Mg3Te2Se (Cc) was studied in r2SCAN+rVV10, where its elastic stiffness constant C44 equals 12.5 GPa, its elastic stiffness constant C55 equals 12.4 GPa, its elastic stiffness constant C66 equals 16.7 GPa, its elastic stiffness constant C15 equals 6.1 GPa, its elastic stiffness constant C25 equals -5.9 GPa and its elastic stiffness constant C35 equals 0.0 GPa.
Within r2SCAN+rVV10, Pm-3m YbHg (111) on F-43m AlSb (111)A, lattice match 3 (remark: this method failed a lab check: work of separation) is found to have a work of separation per unit area of 1.45 J/m2.
Within r²SCAN, Sc8GeAs3Se4 (R-3m) is found to have a plasma frequency ωp of 4.18 eV, an RMS Fermi velocity of 6.40 ×10⁵ m/s, a bulk resistivity × electron mean free path of 18.4 ×10⁻¹⁶ Ω m², a smallest intraband plasma frequency of 3.96 eV, a maximum Drude plasma frequency of 4.29 eV and an electrical resistivity times electron mean free path (ρ·λ) for transport along the best axis of 17.9 ×10⁻¹⁶ Ω m².
the P6_3/mcm Zr5Ge3 (0001)/R-3m KYS2 (0001) interface was studied in r2SCAN+rVV10 with HSE06 band edges (remark: this method failed a lab check: a barrier's change between two metals on one substrate), where its electron Schottky barrier equals 1.36 eV and its hole Schottky barrier equals 1.89 eV.
Within r²SCAN, La4Ti3O12 (R-3) is found to have an electron polaron level below the CBM of 1.24 eV and an electron self-trapping energy of 0.50 eV.
Within r²SCAN, HfSiGe2O8 (Pmmm) is found to have a me* of 0.39 m_0.
Within r²SCAN, Ho-124 (Ba2HoCu4O8) (remark: metallic, and in good metals electrons carry most of the heat) is found to have a Pugh's ductility index (B/G) of 2.33, a longitudinal wave velocity of 5.24 km s⁻¹, a transverse elastic wave velocity vt of 2.74 km s⁻¹, a mean acoustic wave velocity of 3.06 km s⁻¹, a Debye characteristic temperature of 384 K and a κL,min of 1.1 W/(m K).
Within r²SCAN, Y2Cu3Zn (Cm) is found to have an average Bader charge of Y of 1.62 e, an average Bader charge of Cu of -0.86 e and an average Bader charge of Zn of -0.66 e.
Within r²SCAN, RbEu(SO4)2 (C2/c) (at 300 K) is found to have a median mean free path Λ of thermal energy carriers of 11 nm, a median group velocity of heat-carrying phonons of 1.9 km s⁻¹ and a median relaxation time of heat-carrying phonons of 5.7 ps.
Within r2SCAN+rVV10, CaRe3(OH)3S4·3H2O (P-3) is found to have an electron effective mass for density of states calculations of 22 m_0, an electron effective density of states (Nc) at room temperature of 2.6e+21 per cm³, an energy of the next conduction band above the lowest one of 0.28 eV, a mh* of 12 m_0, a mh* (DOS) of 12 m_0 and a hole effective density of states (Nv) at room temperature of 1e+21 per cm³.
Sr2CuGaO3S (P4/nmm) (at a temperature of 300 K) was studied in r²SCAN, where its lattice thermal conductivity along the a axis equals 3.4 W/(m K), its b-direction phonon thermal conductivity kph equals 3.4 W/(m K) and its κL,c equals 1.5 W/(m K).
CsAg2NbCl8 (P-1) was studied in r2SCAN+rVV10 shifted to the HSE06 gap, where its static index of refraction (electronic only) equals 2.17, its high-frequency dielectric constant ε∞ equals 4.70, its n at 589 nm equals 2.14, its optical anisotropy Δn in the long-wavelength limit equals 0.311, its birefringence at 589 nm equals 0.628 and its absorption threshold for vertical transitions at α = 1 μm⁻¹ equals 1.05 eV.
Pb3O(OH)2I2 (C2/m) was studied in r²SCAN, where its elastic stiffness constant C44 equals 4.5 GPa, its elastic stiffness constant C55 equals 5.8 GPa, its elastic stiffness constant C66 equals 9.7 GPa, its elastic stiffness constant C15 equals 3.4 GPa, its elastic stiffness constant C25 equals 1.8 GPa and its elastic stiffness constant C35 equals -0.1 GPa.
Within PBEsol, BaY2O2 (I4/mmm) is found to have a heat of formation of -2.35 eV per atom.
Within r2SCAN+rVV10 with HSE06 band edges, the ZnO (11−20)–Cu (001) interface is found to have an electron Schottky barrier of 0.21 eV. In the lab, Cu on ZnO shows a Schottky barrier for electrons of 0.45 eV (300 K, vacuum cleaved, I-V).
Within r²SCAN, Er4Al (I4/mmm) is found to have a volume of 27.6 Å^3/atom.